amorphous Zr18.18Al18.18O63.64 (at.%), interstitial carbon atom; HSE06 (remark: this method failed its lab check; a learned potential made the glass); standard deviation of the (+4/+3) charge transition level above the VBM across sites 0.36 eV; standard deviation of the (+3/+2) charge transition level above the VBM across sites 0.44 eV; standard deviation of the (+2/+1) charge transition level above the VBM across sites 0.33 eV; standard deviation of the (+1/0) charge transition level above the VBM across sites 0.33 eV; standard deviation of the (0/-1) charge transition level above the VBM across sites 0.15 eV; standard deviation of the (-1/-2) charge transition level above the VBM across sites 0.38 eV